First-principles data

According to r2SCAN with HSE06 band edges, Ti vacancy in Ba3SrTi4O12 (space group I4mm) (remark: further charges may be stable; By its imaginary polar vibration the perfect crystal would distort at 0 K, and these numbers are for the undistorted form) has an unpaired electron number in the q = +2 state of 0.00, an unpaired electron number in the q = +1 state of 1 and an unpaired electron number in the q = -4 state of 0.00.
At the r2SCAN with HSE06 band edges level, Te vacancy in YAlTeO6 (space group P-31c) shows an unpaired electron number in the q = -5 state of 1 and an unpaired electron number in the q = -6 state of 0.00.
At the r2SCAN with HSE06 band edges level, a N(i) center in luzonite-type In0.25Ga0.75N (remark: further charges may be stable) shows an unpaired electron number in the q = +3 state of 0.00, an unpaired electron number in the q = +2 state of 1, an unpaired electron number in the q = +1 state of 2 and an unpaired electron number in the q = 0 state of 1.
According to r2SCAN with HSE06 band edges, a N(O) center in Ag2 F1 O3 P1 (space group C2/c) (site (0.18, 0.34, 0.32), multiplicity 8, Wyckoff letter f) (remark: further charges may be stable) has an unpaired electron number in the q = 0 state of 1 and an unpaired electron number in the q = -1 state of 0.00.
At the r2SCAN+rVV10 with HSE06 band edges level, a Mn(Cd) center in ordered Hg0.5Cd0.5Te (space group P3m1) shows an unpaired electron number in the q = 0 state of 5.
At the r2SCAN with HSE06 band edges level, a Sr(i) center in F4 Mg1 Sr1 (space group Cmc21) (remark: further charges may be stable) shows an unpaired electron number in the q = +2 state of 0.00, an unpaired electron number in the q = +1 state of 1 and an unpaired electron number in the q = 0 state of 0.00.
According to r2SCAN with HSE06 band edges, F on O's site in InTa(PO4)2(SO4) (space group Cc) (site 4a at 0.49 0.4 0.68) (remark: further charges may be stable) has an unpaired electron number in the q = +1 state of 0.00 and an unpaired electron number in the q = 0 state of 1.
According to r2SCAN with HSE06 band edges, interstitial F in YAlF6 (space group Fm-3m) has an unpaired electron number in the q = 0 state of 1 and an unpaired electron number in the q = -1 state of 0.00.
According to r2SCAN with HSE06 band edges, Ba on Rb's site in Rb2ThF6 (space group P-62m) (remark: further charges may be stable) has an unpaired electron number in the q = +1 state of 0.00 and an unpaired electron number in the q = 0 state of 1.
At the r2SCAN with HSE06 band edges level, Al on Cu's site in 2H-CuAlO2 (space group P63/mmc) shows an unpaired electron number in the q = +2 state of 0.00, an unpaired electron number in the q = +1 state of 1, an unpaired electron number in the q = 0 state of 0.00 and an unpaired electron number in the q = -1 state of 1.
According to r2SCAN with HSE06 band edges, Bi vacancy in Bi3(TeO6)(BO3) (space group P63) (remark: further charges may be stable) has an unpaired electron number in the q = +1 state of 0.00, an unpaired electron number in the q = -2 state of 1 and an unpaired electron number in the q = -3 state of 0.00.
At the r2SCAN with HSE06 band edges level, a V(B) center in B24 C1 Mg2 (space group P-4n2) (8i Wyckoff site with reduced coordinates (0.08, 0.33, 0.6)) shows an unpaired electron number in the q = +1 state of 0.00, an unpaired electron number in the q = 0 state of 1, an unpaired electron number in the q = -1 state of 0.00, an unpaired electron number in the q = -2 state of 1 and an unpaired electron number in the q = -3 state of 0.00.
According to r2SCAN+rVV10 with HSE06 band edges, a Li(Mg) center in Ba1 Mg2 P2 (space group P-3m1) (remark: further charges may be stable) has an unpaired electron number in the q = 0 state of 1 and an unpaired electron number in the q = -1 state of 0.00.
At the r2SCAN with HSE06 band edges level, a Sb(Ge) center in wurtz-stannite Ag2CdGeS4 shows an unpaired electron number in the q = +1 state of 0.00, an unpaired electron number in the q = 0 state of 1 and an unpaired electron number in the q = -1 state of 0.00.
According to r2SCAN+rVV10 with HSE06 band edges, a V(I) center in I3 Pt1 (space group C2/c) (site (0.13, 0.43, 0.14), multiplicity 8, Wyckoff letter f) has an unpaired electron number in the q = +1 state of 0.00, an unpaired electron number in the q = 0 state of 1 and an unpaired electron number in the q = -1 state of 0.00.
At the r2SCAN+rVV10 with HSE06 band edges level, a F(O) center in O3 Se1 Sr1 (space group P21/c) (atomic position 4e: 0.1, 0.66, 0.6) shows an unpaired electron number in the q = +1 state of 0.00, an unpaired electron number in the q = 0 state of 1 and an unpaired electron number in the q = -1 state of 0.00.
At the r2SCAN with HSE06 band edges level, a Rb(i) center in O2 Rb1 Y1 (space group R-3m) (remark: further charges may be stable) shows an unpaired electron number in the q = +1 state of 0.00 and an unpaired electron number in the q = 0 state of 1.
According to r2SCAN with HSE06 band edges, a V(Mo) center in Ba1 Mo3 O10 (space group P21/c) (atomic position 4e: 0.28, 0.14, 0.6) has an unpaired electron number in the q = +2 state of 0.00, an unpaired electron number in the q = +1 state of 1, an unpaired electron number in the q = 0 state of 0.00, an unpaired electron number in the q = -2 state of 2, an unpaired electron number in the q = -3 state of 1 and an unpaired electron number in the q = -4 state of 0.00.
At the r2SCAN with HSE06 band edges level, a La(Ba) center in Ba2 O8 Sn3 (space group C2/m) (remark: further charges may be stable) shows an unpaired electron number in the q = +1 state of 0.00 and an unpaired electron number in the q = 0 state of 1.
At the r2SCAN with HSE06 band edges level, a vanadium interstitial in brannerite-type MgV2O6 shows an unpaired electron number in the q = +5 state of 0.00, an unpaired electron number in the q = +4 state of 1, an unpaired electron number in the q = +3 state of 0.00, an unpaired electron number in the q = +2 state of 3, an unpaired electron number in the q = +1 state of 0.00 and an unpaired electron number in the q = 0 state of 1.
According to r2SCAN+rVV10 with HSE06 band edges, a V(Sb) center in ordered Ga0.875Al0.125Sb (space group F-43m) (atomic position 16e: 0.37, 0.37, 0.37) (remark: further charges may be stable) has an unpaired electron number in the q = +1 state of 0.00, an unpaired electron number in the q = -2 state of 1 and an unpaired electron number in the q = -3 state of 0.00.
At the r2SCAN+rVV10 with HSE06 band edges level, N on O's site in C12H10MgO5S (space group C2/c) (site 8f at 0.02 0.24 0.97) shows an unpaired electron number in the q = 0 state of 1 and an unpaired electron number in the q = -1 state of 0.00.
According to r2SCAN+rVV10 with HSE06 band edges, a Te(Si) center in Cu2 Si1 Te3 (space group Cc) (remark: further charges may be stable) has an unpaired electron number in the q = 0 state of 0.00 and an unpaired electron number in the q = -1 state of 1.
At the r2SCAN with HSE06 band edges level, an As(Si) center in HP2-SiS2 (atomic position 4e: 0.2, 0.13, 0.66) shows an unpaired electron number in the q = +1 state of 0.00, an unpaired electron number in the q = 0 state of 1 and an unpaired electron number in the q = -1 state of 0.00.
According to r2SCAN with HSE06 band edges, a Li(Zn) center in stannite CuZn2InS4 (space group I-42m) (remark: further charges may be stable) has an unpaired electron number in the q = 0 state of 1 and an unpaired electron number in the q = -1 state of 0.00.
According to r2SCAN with HSE06 band edges, Cl on O's site in Mo2O4(P2O7) (space group Pnma) (site 4c at 0.05 0.25 0.08) has an unpaired electron number in the q = +1 state of 0.00 and an unpaired electron number in the q = 0 state of 1.
At the r2SCAN+rVV10 with HSE06 band edges level, a Se(In) center in In2 Se3 (space group Cc) (Wyckoff site 4a, x = 0.03, y = 0.26, z = 0.5) (remark: further charges may be stable) shows an unpaired electron number in the q = +3 state of 0.00, an unpaired electron number in the q = +1 state of 0.00, an unpaired electron number in the q = 0 state of 1 and an unpaired electron number in the q = -1 state of 0.00.
According to r2SCAN+rVV10 with HSE06 band edges, C on O's site in LiTlHPO3 (space group C2) (site 4c at 0.14 0.19 0.27) has an unpaired electron number in the q = +3 state of 1, an unpaired electron number in the q = +2 state of 0.00, an unpaired electron number in the q = +1 state of 1, an unpaired electron number in the q = 0 state of 0.00, an unpaired electron number in the q = -1 state of 1 and an unpaired electron number in the q = -2 state of 0.00.
At the r2SCAN with HSE06 band edges level, interstitial Na in monoclinic HfO2 (space group P21/c) (remark: further charges may be stable) shows an unpaired electron number in the q = +1 state of 0.00 and an unpaired electron number in the q = 0 state of 1.
At the r2SCAN with HSE06 band edges level, a Cl(O) center in zircon LuVO4 (remark: further charges may be stable) shows an unpaired electron number in the q = +1 state of 0.00 and an unpaired electron number in the q = 0 state of 1.
At the r2SCAN+rVV10 with HSE06 band edges level, a V(Te) center in Ag1 Ca1 La1 Te3 (space group P21/m) (atomic position 2e: 0.75, 0.25, 1.0) (remark: further charges may be stable) shows an unpaired electron number in the q = +2 state of 0.00, an unpaired electron number in the q = +1 state of 1 and an unpaired electron number in the q = 0 state of 0.00.
At the r2SCAN with HSE06 band edges level, a Cu(Mg) center in kesterite Cu2MgSnSe4 (remark: further charges may be stable) shows an unpaired electron number in the q = 0 state of 1 and an unpaired electron number in the q = -1 state of 0.00.